First-principles data

* MgTe (space group F-43m): a model fitted to full electron-phonon transport (PBEsol, on bands fitted to HSE06's, with spin-orbit coupling) highest direction-averaged hole power factor (PF), modeled by a fit to full matrix elements 7.1 μW/(cm K²)